First-principles data

La₂Ag₃In₄Ga (P-4m2, No. 115) / DFT (r2SCAN) / wavelength of the reflectance dip: 420 nm / R at the reflectance dip: 50 %
LaCu₄Zn₈ (I4/mmm, No. 139) / DFT (r2SCAN) / interband contribution to ε_2 at 0.5 eV: 142 / interband contribution to ε_2 at 0.75 eV: 72 / interband contribution to ε_2 at 1 eV: 39 / interband contribution to ε_2 at 1.25 eV: 30 / interband contribution to ε_2 at 1.5 eV: 23 / interband contribution to ε_2 at 2 eV: 22
Hf₂AsN (P6₃/mmc, No. 194) / DFT (r2SCAN) / DOS at the Fermi level (SOC included): 0.14 per eV per atom
CsCuFe2I8 (C2/m) / r2SCAN+U+rVV10 / electric field gradient V_zz at Cs: -5.64 ×10²¹ V/m² / cesium electric field gradient (EFG) asymmetry parameter: 0.59 / unsigned quadrupole coupling constant (QCC) of Cs: 0.468 MHz / highest NQR transition frequency for Cs: 0.097 MHz / electric field gradient V_zz at Cu: 1.43 ×10²¹ V/m² / copper electric field gradient (EFG) asymmetry parameter: 0.49
SrCa₂N₂ (P-3m1, No. 164) / DFT (r2SCAN) / Fröhlich polaron constant α of conduction electrons: 1.32 / electron polaron binding energy: 63 meV / e⁻ polaron eff. mass: 0.36 m0 / α_h: 3.23 / hole-polaron binding energy E_b: 159 meV / m_pol (holes): 3.6 m0
C₁₄H₁₂O₈S₄ (P-1, No. 2) / r2SCAN+rVV10 / DOS effective mass m_d* of the conduction band: 4.8 m0 / CB effective density of states at room temperature: 2.6e+20 cm⁻³ / energy separation to the next conduction band: 0.37 eV / hole effective mass: 2.8 m0 / hole DOS effective mass: 3.3 m0 / effective density of states in the valence band at room temperature: 1.5e+20 cm⁻³
RbCo₂RhCl₈ (R-3, No. 148) / hybrid DFT (HSE06) / maximum magnitude of the atomic-sphere moment μ(Co): 2.56 μ_B
monolayer YOBr stacked on monolayer MoO₃ / r2SCAN+rVV10 with HSE06 band edges (remark: this method failed a lab check: barrier for holes) / valence-band edge of MoO₃ above that of YOBr: -1.65 eV